Computed values

* Sc<sub>4</sub>Au<sub>3</sub>In [R-3m]: HSE06 conventional cell volume (hexagonal axes) 484.9 Å³, number of atoms in the cell 24
* BaSnWO6 [P312]: HSE06 conventional cell volume 141.6 Å³, number of atoms in the cell 9
* SrHgO<sub>2</sub> [R-3m]: r2SCAN+U conventional cell volume (hexagonal axes, 12 atoms) 242.6 Å³, volume per atom 20.22 Å³
* c-boron nitride: r2SCAN+D4 conventional cell volume (8 atoms) 46.80 Å³, volume per atom 5.850 Å³
* Cu3P [P-3m1]: r2SCAN conventional cell volume (Z = 2) 99.60 Å³
* Ba<sub>4</sub>P<sub>2</sub>S [Fd-3m]: PBE0 conventional cell volume (56 atoms) 2353 Å³, volume per atom 42.01 Å³
* orthorhombic silver tantalate: HSE06 conventional cell volume 486.8 Å³, number of atoms in the cell 40, volume per atom 12.17 Å³
* W<sub>2</sub>HfMoS<sub>4</sub>Se<sub>4</sub> [Pm]: r2SCAN+D3(BJ) conventional cell volume (12 atoms) 239.4 Å³, volume per atom 19.95 Å³
* Hf<sub>8</sub>Ru<sub>3</sub>Zn [P4/mmm]: MACE-MPA-0 (machine-learned potential) conventional cell volume (12 atoms) 227.3 Å³, volume per atom 18.94 Å³
* Ca3VRuO7 [I4mm]: PBE+U conventional cell volume 292.8 Å³, number of atoms in the cell 24, volume per atom 12.20 Å³
* ZrGe<sub>3</sub>O<sub>8</sub> [Cm]: rigid-ion Morse (force field) conventional cell volume 272.7 Å³, number of formula units Z 2
* Ca<sub>6</sub>Au [P2<sub>1</sub>/m]: r2SCAN conventional cell volume 529.2 Å³, number of formula units Z 2